{"formula": "MgCdSe2", "sg": "P-4m2", "xc": "r2SCAN+rVV10 with the gap of HSE06, with independent particles", "film's extinction coefficient k at 633 nm": 0.00, "film's refractive index n at 633 nm": 2.39}